Calculated properties

When MgNi$_2$Al (#225) is calculated with DFT (PBEsol), the volume of the conventional unit cell (16 atoms) is 200.2 Å³. When WMoGeSi$_3$ (#38) is calculated with DFT (PBE), the volume of the conventional unit cell is 168.8 Å³, the number of formula units Z is 2 and the volume per atom is 14.07 Å³. When NiMnI$_6$ (#12) is calculated with r2SCAN+U+rVV10, the volume of the conventional unit cell (16 atoms) is 535.2 Å³. When SrPb$_2$Sb$_2$ (#166) is calculated with MACE-MPA-0 (machine-learned potential), the volume of the conventional unit cell (hexagonal axes, Z = 3) is 553.1 Å³.